Computed values

Calculations on Sn₂Sr₃GeF₁₈ [R32, #155] with HSE06 yield a volume of the unit cell (hexagonal axes, Z = 3) of 1215 Å³.
Calculations on selenium tetrachloride (SeCl₄) [C2/c, #15] with vdW-DF3-opt2 yield a volume of the unit cell (80 atoms) of 2076 Å³ and a volume per atom of 25.95 Å³.
With PBEsol, we obtain for Ga₂Ni₂Ca [I4/mmm, #139] a volume of the unit cell of 161.8 Å³ and a number of atoms in the cell of 10.
Calculations on SnGeO₄ [P2₁/c, #14] with PBE yield a volume of the unit cell (12 atoms) of 123.0 Å³.
Calculations on Co₂Y₂Mg₃ [C2/m, #12] with vdW-DF2 yield a volume of the unit cell (14 atoms) of 297.5 Å³ and a volume per atom of 21.25 Å³.
With PBE, we obtain for RhKS₂ [R-3m, #166] a volume of the unit cell (hexagonal axes, 12 atoms) of 243.8 Å³.
Calculations on Mo₁₁W₁₂TiO₄₈ [Cmmm, #65] with r2SCAN+U yield a volume of the unit cell of 1691 Å³, a number of formula units Z of 2 and a volume per atom of 11.74 Å³.
Calculations on AlF3 [Pm-3m] with LDA yield a volume of the unit cell of 45.35 Å³ and a number of atoms in the cell of 4.